Simulation summary

When monoclinic Ir1 Pt1 Ru4 W2 in C2 (ordered variant in C2) is calculated with HISS (remark: doubtful: it includes the strain energy of another functional's geometry), the energy relative to the Amm2 order is -4.002 meV/atom.